Computed values

We ran PBE on tetragonal FeCr (P4/mmm) and found that its magnetic moment per formula unit is 0.71 μB. When tetragonal In4Zr3Li (I4/mmm) is calculated with r2SCAN+rVV10 (remark: the magnetic order is undecided), the magnetic moment per formula unit is 0.52 μB. We ran r2SCAN on hexagonal Rh3Y (P63/mmc) and found that its magnetic moment per formula unit is 0.00 μB. We ran r2SCAN on hexagonal Pb3Ti5O (P63/mcm) and found that its magnetic moment per formula unit is 0.00 μB. We ran OFR2 on hexagonal Co3Mo (P-6m2) (remark: other calculations of this phase find no net moment) and found that its magnetic moment per formula unit is 4.07 μB. When cubic NiNb (Fd-3m) is calculated with r2SCAN, the magnetic moment per formula unit is 0.00 μB. When tetragonal FeThAsN (P4/nmm) is calculated with r2SCAN, the magnetic moment per formula unit is 0.00 μB. When tetragonal CuCaAs2 (P4/nmm) is calculated with r2SCAN, the magnetic moment per formula unit is 0.00 μB. We ran r2SCAN+rVV10 on tetragonal Ba6Al2O10 (I4/m) and found that its magnetic moment per formula unit is 0.00 μB. We ran r2SCAN on triclinic V8Be3MgO24 (P1) and found that its magnetic moment per formula unit is 0.00 μB. When Ag3Au2 (C2/m) is calculated with r2SCAN+rVV10, the magnetic moment per formula unit is 0.00 μB. We ran HSEsol on tetragonal ScAgOSe (P4/nmm) and found that its magnetic moment per formula unit is 0.00 μB. When cubic LaSb (F-43m) is calculated with PBE, the magnetic moment per formula unit is 0.00 μB. We ran r2SCAN on rhombohedral Cu3Co5 (R-3m) (remark: another spin order may be lower) and found that its magnetic moment per formula unit is 9.05 μB. When monoclinic ReP2O7 (P21) is calculated with r2SCAN, the magnetic moment per formula unit is 0.00 μB. When rhombohedral Cu3TeS3Cl (R3m) is calculated with r2SCAN, the magnetic moment per formula unit is 0.00 μB. When orthorhombic Mg6GeO8 (Cmcm) is calculated with HSE06, the magnetic moment per formula unit is 0.00 μB. When rhombohedral Au2NiF12 (R-3) is calculated with r2SCAN+rVV10 (remark: the magnetic order is undecided), the magnetic moment per formula unit is 2.00 μB. We ran r2SCAN on Ni2ZnSb (Fm-3m) and found that its magnetic moment per formula unit is 0.00 μB. When cubic Ga3Er (Pm-3m) is calculated with r2SCAN (remark: other calculations of this phase find no net moment), the magnetic moment per formula unit is 2.71 μB. We ran r2SCAN on Sc2CrPd9 (P4/mmm) and found that its magnetic moment per formula unit is 0.00 μB. When orthorhombic W2VTi (Immm) is calculated with r2SCAN, the magnetic moment per formula unit is 0.00 μB. When rhombohedral Mg2SiO4 (R-3) is calculated with HSE06, the magnetic moment per formula unit is 0.00 μB. We ran PW91 on tetragonal FeCl2 (P42/mnm) (remark: not the ground state) and found that its magnetic moment per formula unit is 4.00 μB.